{"compound": "TiV₂", "space_group": "#227", "method": "rMS-RPBEl", "volume of the unit cell [Å³]": 359.9, "number of atoms in the cell": 24}
{"compound": "HfTi2N", "space_group": "Cmmm", "method": "r2SCAN", "volume of the unit cell [Å³]": 118.6, "number of atoms in the cell": 8}
{"compound": "CuInSn", "space_group": "#216", "method": "PBEsol", "volume of the unit cell [Å³]": 252.1, "number of formula units Z": 4}
{"compound": "La₂AgC", "space_group": "#166", "method": "MACE-MPA-0 (machine-learned potential)", "volume of the unit cell (hexagonal axes, 12 atoms) [Å³]": 299.4}
{"compound": "CdMnSeTe", "space_group": "R3m", "method": "PBEsol", "remark": "not the ground state", "volume of the unit cell (hexagonal axes) [Å³]": 348.1, "number of atoms in the cell": 12, "volume per atom [Å³]": 29.01}
{"compound": "Ru2IrNi", "space_group": "P3m1", "method": "PBE", "volume of the unit cell (Z = 1) [Å³]": 53.55}
{"compound": "LiNaMoSe4", "space_group": "I-4", "method": "LDA", "remark": "doubtful: it relaxed to a cell whose proportions differ from the given one's by over 8%", "volume of the unit cell [Å³]": 388.1, "number of formula units Z": 2, "volume per atom [Å³]": 27.72}
{"compound": "TaNbW₂Mo₂", "space_group": "#38", "method": "PET-OMAD-S (machine-learned potential)", "volume of the unit cell [Å³]": 193.5, "number of formula units Z": 2}
{"compound": "D022 NbAl3", "space_group": "I4/mmm", "method": "r2SCAN", "volume of the unit cell (8 atoms) [Å³]": 125.8, "volume per atom [Å³]": 15.73}
{"compound": "Ga₆P₅As", "space_group": "#25", "method": "LDA", "volume of the unit cell (Z = 1) [Å³]": 240.3, "volume per atom [Å³]": 20.03}
{"compound": "LaPt2Ge2", "space_group": "P21/c", "method": "r2SCAN", "volume of the unit cell (20 atoms) [Å³]": 390.4}
{"compound": "CuFe₅Pt₂", "space_group": "#65", "method": "MACE-MPA-0 (machine-learned potential)", "volume of the unit cell [Å³]": 209.5, "number of formula units Z": 2}
{"compound": "Hf₂ZrNbO₈", "space_group": "#25", "method": "PBEsol", "volume of the unit cell [Å³]": 129.2, "number of formula units Z": 1}
{"compound": "PdGeTe", "space_group": "Pmn21", "method": "r2SCAN", "volume of the unit cell (6 atoms) [Å³]": 130.9}
{"compound": "Ta₃NbC₂N₂", "space_group": "#25", "method": "PET-OMat-S (machine-learned potential)", "volume of the unit cell (8 atoms) [Å³]": 90.37}
{"compound": "LaYAg2", "space_group": "Amm2", "method": "r2SCAN+SOC", "volume of the unit cell [Å³]": 213.6, "number of formula units Z": 2, "volume per atom [Å³]": 26.70}
{"compound": "InAlO₃", "space_group": "#194", "method": "r2SCAN", "volume of the unit cell (10 atoms) [Å³]": 108.7}
{"compound": "HfO₂ (hafnium oxide)", "space_group": "#29", "method": "r2SCAN+rVV10", "volume of the unit cell [Å³]": 132.5, "number of formula units Z": 4, "volume per atom [Å³]": 11.04}
{"compound": "MgZn₃O₄", "space_group": "#156", "method": "PBEsol", "volume of the unit cell [Å³]": 94.45, "number of formula units Z": 1}
{"compound": "PdPt₂AgB", "space_group": "#123", "method": "r2SCAN", "volume of the unit cell (5 atoms) [Å³]": 72.85}
{"compound": "ScGaO3", "space_group": "C2/m", "method": "SevenNet-0 (machine-learned potential)", "volume of the unit cell (20 atoms) [Å³]": 243.2}
{"compound": "In2Ga3N5", "space_group": "C2", "method": "GFN1-xTB (tight binding)", "volume of the unit cell (20 atoms) [Å³]": 287.7}
{"compound": "PtSi₂", "space_group": "#225", "method": "r2SCAN", "volume of the unit cell [Å³]": 191.6, "number of atoms in the cell": 12, "volume per atom [Å³]": 15.97}
{"compound": "Hf₂Ta₄C₃P₃", "space_group": "#15", "method": "r2SCAN", "volume of the unit cell (48 atoms) [Å³]": 668.2}